Simulation summary

Ti2RbSbO6 (space group C2/c) was studied in r2SCAN, where its ⟨V_Bader⟩(Rb) equals 23.9 Å³, its ⟨V_Bader⟩(Ti) equals 8.6 Å³, its ⟨V_Bader⟩(Sb) equals 22.6 Å³ and its ⟨V_Bader⟩(O) equals 18.2 Å³.

Ti3Mo2Pt (space group P4/mmm) (at 6 GPa) was studied in EAM (force field), where its lowest optical phonon frequency at Γ (imaginary shown as negative) equals 96.60 cm⁻¹.

Within r2SCAN, the (331) surface plane of RhSi2 (space group Fm-3m) (remark: perhaps lowered by a distortion) is found to have a surface formation energy of 1.21 J m⁻².

Within r2SCAN, KAu(IO3)4 (space group C2) is found to have an E above hull of 0.0 meV/atom, a crystal binding energy relative to isolated atoms of 2.87 eV per atom, a mass per unit volume of 5.31 g/cm^3 and a formation enthalpy with spin-orbit coupling of -0.447 eV per atom.